* Mo4SnPN2 (P-6m2, hexagonal): MACE-MPA-0 (machine-learned potential) (remark: doubtful: it relaxed to a cell whose proportions differ from the given one's by over 8%) bulk modulus 137 GPa
* BaAgCuGeS4 (I-4, tetragonal): r2SCAN+rVV10 bulk modulus 60 GPa
* Ca3Hg3As2Sb (P-62m, hexagonal): GGA-PBEsol (remark: doubtful: the cell is unstable against strain in DFT) bulk modulus 51 GPa
* intermetallic MoWRh4Cu2 (Cmmm, orthorhombic): HSE bulk modulus 277 GPa
* Ti3N (R-3c): GGA-PBEsol bulk modulus 167 GPa
* intermetallic SrScNi2Ga2 (P-3m1, trigonal): SevenNet-l3i5 (machine-learned potential) bulk modulus 65 GPa
* intermetallic VPd4Zn (P4/mmm, tetragonal): r²SCAN bulk modulus 167 GPa
* TiCo5 (Cmmm): r²SCAN bulk modulus 194 GPa
* double perovskite La2MgZrO6: r2SCAN+U bulk modulus 148 GPa
* spinel TiS2: r²SCAN bulk modulus 54 GPa; vs observed: TiS2 (P-3m1): bulk modulus = 45.9 GPa
* barium strontium magnesium oxide (BaSr2MgO) (P4/mmm, tetragonal): HSE bulk modulus 30 GPa
* Ba3InO4F (I4/mcm, tetragonal): SevenNet-l3i5 (machine-learned potential) bulk modulus 68 GPa